First-principles data

With r²SCAN, we obtain for Ni$_3$Sc$_2$Ge (P6$_3$/mmc, hexagonal) an energy above the hull (EAH) of 9 meV/atom, a cohesive energy (E$_{coh}$) of 4.98 eV/atom, a density of states at the Fermi level of 0.46 per eV per atom, a γ$_{band}$ of 6.54 mJ/(mol K²) and a density of 6.68 g/cm^3. Calculations on InZr$_4$C$_2$As (P$\bar{6}$m2, hexagonal) with r²SCAN yield an energy above the hull (EAH) of 48 meV/atom, a cohesive energy (E$_{coh}$) of 6.38 eV/atom, a density of states at the Fermi level of 0.41 per eV per atom, a γ$_{band}$ of 7.68 mJ/(mol K²) and a density of 6.87 g/cm^3. Calculations on the (10$\bar{1}$0) Ga$_2$Co$_2$Ge surface (P$\bar{3}$m1, trigonal) (6.8 Å thick layer) with PBEsol+DMFT yield a Sommerfeld coefficient of 13.650 mJ/(mol K²). With r²SCAN+U, we obtain for MoVSrO$_6$ (P1, triclinic) an isochoric heat capacity C$_V$ at T = 50 K of 31.5 J/(mol K), an isochoric heat capacity C$_V$ at T = 100 K of 74.7 J/(mol K), an isochoric heat capacity C$_V$ at T = 200 K of 134.1 J/(mol K), an isochoric heat capacity C$_V$ at T = 298 K of 168.3 J/(mol K), an isochoric heat capacity C$_V$ at T = 600 K of 206.1 J/(mol K) and an isochoric heat capacity C$_V$ at T = 1000 K of 217.8 J/(mol K).